1. NiGa2S4 in P-3m1: r²SCAN+rVV10 nearest neighbours (Ga–S) 2.20 Å, nearest neighbours (Ni–S) 2.40 Å
2. Ba2CeCrO6 in I4/mmm: r²SCAN+U field gradient Vzz (Ba) 2.00 ×10²¹ V/m², field gradient's asymmetry (Ba) 0.39, quadrupole coupling size (Ba) 11.4 MHz, highest NQR line (Ba) 5.84 MHz, field gradient Vzz (Cr) -8.62 ×10²¹ V/m², field gradient's asymmetry (Cr) 0.65
3. Sr2DyNbO6 in P21/c, Sr_Dy center: r²SCAN with HSE06 band edges zero phonon line (electron capture at charge 0) 3.86 eV, relaxation energy (electron capture at charge 0) 1.53 eV, mean phonon energy (electron capture at charge 0) 53 meV, lower bound on the Huang Rhys factor (electron capture at charge 0) 28.6, classical barrier to nonradiative capture (electron capture at charge 0) 0.89 eV, emission peak if radiative (electron capture at charge 0) 2.34 eV
4. Sr4N2HBr in R-3m, 300 K: DFT-r2SCAN frequency below which heat is carried in 100 nm grains (50%) 77 cm-1, frequency below which heat is carried in 100 nm grains (90%) 150 cm-1
5. SrMgB2O5 in P21/c, F_O center, Wyck. 4e, frac. coords [0.13, 0.18, 0.88]: r²SCAN with HSE06 band edges transition level above valence band (+1/-1) 4.68 eV, transition level below conduction band (+1/-1) 1.95 eV
6. Ti5CuBi3 in P63/mcm: DFT-r2SCAN volume 18.7 Å³ per atom
7. Ru2FeGa in Fm-3m: DFT-r2SCAN mean Bader basin volume (Ru) 15.9 Å³, mean Bader basin volume (Fe) 10.0 Å³, mean Bader basin volume (Ga) 10.9 Å³
8. SrMg2N2 in P-3m1: DFT-HSE06 computed smallest direct gap 2.878 eV
9. 1T-TiS2 in P-3m1, Li_i center: DFT-HSE06 transition level above valence band (+1/0) 0.62 eV, transition level below conduction band (+1/0) 0.00 eV
10. TiTaB2 in Amm2: PBEsol + SOC electron phonon coupling lambda 0.28, three lowest branches share of lambda 31 %, superconducting temperature 0.00 K, superconducting temperature anisotropic 0.00 K, Sommerfeld coefficient with phonon enhancement 4.8 mJ/(K² mol of formula units), states of both spins at Fermi level 0.40 per eV per atom
11. U4PdGa12 in Im-3m: DFT-r2SCAN field gradient Vzz (Pd) 0.00 ×10²¹ V/m²
12. Ca2GeSiN4 in I-4, O on N's site, in equilibrium with the phases into which the crystal would decompose: r²SCAN with HSE06 band edges formation energy with Fermi level at valence band top (charge +1) -0.92 eV, formation energy with Fermi level at valence band top (charge 0) 2.57 eV, formation energy with Fermi level at valence band top (charge -1) 5.44 eV